Simulation summary

Compound, Space group, measured, Functional, Remark, Result
cubic platinum (Pt), Fm-3m, "linear thermal expansion coefficient = 9 10⁻⁶/K (at STP), Grüneisen parameter = 2.54 (fcc), heat capacity = 25.6 J/(mol K) (historical 1819 measurement), standard entropy = 41.63 J/(mol K) (298.15 K)", PET-OMAD-S (machine-learned potential), -, average linear thermal expansion coefficient at room temperature 9.483 ×10⁻⁶ K⁻¹; Grüneisen constant γ at room temperature 2.802; Cp at room temperature 24.75 J/(mol K); entropy at 298.15 K 40.35 J/(mol K)
cubic lead diselenide (PbSe2), Pa-3, -, r2SCAN+rVV10, -, constant-volume heat capacity at 50 K 44.7 J/(mol K); constant-volume heat capacity at 100 K 62.1 J/(mol K); constant-volume heat capacity at 200 K 70.8 J/(mol K); constant-volume heat capacity at 298 K 72.9 J/(mol K); constant-volume heat capacity at 600 K 74.4 J/(mol K); constant-volume heat capacity at 1000 K 74.7 J/(mol K)
Ti22.9Nb8.9O68.2 glass, -, -, r2SCAN+rVV10, a learned potential made the glass, vibrational entropy at room temperature 2.14 k_B per atom; vibrational zero-point energy 73.9 meV/atom
orthorhombic vanadium monosulfide (VS), Pnma, -, PBEsol+DMFT, -, Sommerfeld coefficient 7.068 mJ/(mol K²)